{"compound": "Cu8O7", "space_group": "I-4m2", "method": "r2SCAN+U", "magnetization M [Bohr magnetons per atom]": 0.00}
{"compound": "LaMgNi2", "space_group": "Pnma", "system": "(001) surface", "method": "the study of adsorption in HSE06+D4 (starting from r2SCAN's structures)", "H* adsorption energy ΔE_ads (hybrid DFT, HSE06+D4) [eV]": -0.66, "S* adsorption energy ΔE_ads (hybrid DFT, HSE06+D4) [eV]": -2.64, "HSE06-D4 adsorption energy of H relative to that of S [eV]": 1.98}